EuOCl (space group R-3m) was studied in DFT-r2SCAN, where its cell volume (hexagonal axes) equals 377.5 Å³ and its number of formula units Z equals 6. SrIr5 (space group P6/mmm) was studied in SCAN, where its conventional cell volume equals 102.7 Å³ and its number of atoms in the cell equals 6. Within DFT-r2SCAN, TiNb2Fe6Sn3 (space group Immm) is found to have a cell volume (Z = 2) of 354.0 Å³ and a volume per atom of 14.75 Å³. Within DFT-r2SCAN, wurtzite-kesterite Cu2ZnGeO4 is found to have a unit cell volume of 189.1 Å³ and a number of formula units Z of 2. Within DFT-r2SCAN, CsMgBeCl5 (space group P1) is found to have a cell volume V of 229.5 Å³ and a number of formula units Z of 1. Within optPBE-vdW, RbSnInBr4Cl2 (space group C2) is found to have a cell volume V (Z = 2) of 667.7 Å³. Within r2SCAN+rVV10, K2Cu2SnTe4 (space group Ibam) is found to have a conventional cell volume (36 atoms) of 1113 Å³ and a volume per atom of 30.91 Å³. Within Stillinger-Weber (force field), Cd2HgS2Te (space group P3m1) is found to have a unit-cell volume (Z = 1) of 164.8 Å³ and a volume per atom of 27.47 Å³. RbIF (space group I4/mmm) was studied in r2SCAN+rVV10, where its unit cell volume equals 353.6 Å³, its number of formula units Z equals 4 and its volume per atom equals 29.47 Å³. Within DFT-HSE06, AgHgAsO4 (space group I-4) is found to have a cell volume of 247.2 Å³ and a number of atoms in the cell of 14. LiHg2AlSe4 (space group I-4) was studied in r2SCAN+rVV10, where its cell volume equals 408.2 Å³ and its number of formula units Z equals 2. LiWO3 (space group R-3c) was studied in SevenNet-l3i5 (machine-learned potential), where its unit cell volume (hexagonal axes, 30 atoms) equals 329.8 Å³. Sr4PdAg2 (space group C2/m) was studied in DFT-r2SCAN, where its volume of the conventional unit cell equals 488.6 Å³ and its number of atoms in the cell equals 14. HgGaSbTe (space group Pmn21) was studied in r2SCAN+rVV10, where its volume of the conventional unit cell (Z = 2) equals 249.8 Å³ and its volume per atom equals 31.22 Å³. La2InGaO6 (space group P21/c) was studied in DFT-r2SCAN, where its cell volume (20 atoms) equals 259.4 Å³ and its volume per atom equals 12.97 Å³. Cs2PdI2Br4 (space group I4/mmm) was studied in HSEsol, where its cell volume V (18 atoms) equals 637.0 Å³ and its volume per atom equals 35.39 Å³. Within DFT-PBEsol, TaNb4P5 (space group C2/m) is found to have a unit cell volume of 318.0 Å³, a number of atoms in the cell of 20 and a volume per atom of 15.90 Å³. Within DFT-r2SCAN, Cr4GeSe8 (space group R-3m) is found to have a volume of the unit cell (hexagonal axes) of 857.6 Å³, a number of atoms in the cell of 39 and a volume per atom of 21.99 Å³. Within SevenNet-0 (machine-learned potential), Ba3RuO5 (space group Immm) is found to have a unit cell volume (18 atoms) of 311.0 Å³. CoPtSi2 (space group Pmc21) was studied in MACE-MPA-0 (machine-learned potential), where its volume of the unit cell (8 atoms) equals 107.5 Å³. V2SbTe (space group P-6m2) was studied in PET-OMat-S (machine-learned potential) (remark: not the ground state), where its unit-cell volume (Z = 1) equals 84.78 Å³. Ti2Ni2GeSi (space group Pmc21) was studied in SevenNet-l3i5 (machine-learned potential), where its volume of the unit cell equals 163.4 Å³, its number of atoms in the cell equals 12 and its volume per atom equals 13.62 Å³. Within DFT-r2SCAN, RbCaSbBr6 (space group P312) is found to have a cell volume V of 354.3 Å³ and a number of formula units Z of 1. Tl4GeBi2S (space group I-42m) was studied in DFT (LDA), where its cell volume V (Z = 2) equals 540.1 Å³. Within DFT-r2SCAN, Ti2FeCo (space group P4/mmm) is found to have a unit cell volume (4 atoms) of 53.04 Å³. CdZnTe2 (space group P3m1) was studied in Stillinger-Weber (force field), where its volume of the unit cell equals 124.1 Å³, its number of formula units Z equals 1 and its volume per atom equals 31.02 Å³. Within SG4, CdCuTiSe4 (space group I-4) is found to have a cell volume V (14 atoms) of 337.9 Å³ and a volume per atom of 24.14 Å³. Au8Sn3 (space group P-1) was studied in DFT-r2SCAN, where its cell volume (Z = 1) equals 228.0 Å³. MgAl2Se4 (space group R-3m) was studied in DFT-r2SCAN, where its unit cell volume (hexagonal axes, Z = 3) equals 517.9 Å³. PtSn4 (space group Ccce) was studied in SevenNet-l3i5 (machine-learned potential), where its volume of the unit cell equals 495.0 Å³, its number of atoms in the cell equals 20 and its volume per atom equals 24.75 Å³. Within PBE+U, Li2Mn3TeO8 (space group P63mc) is found to have a volume of the conventional unit cell of 314.2 Å³ and a number of atoms in the cell of 28. Within PET-OMat-S (machine-learned potential), oP10-CrB4 is found to have a conventional cell volume of 73.79 Å³ and a number of atoms in the cell of 10.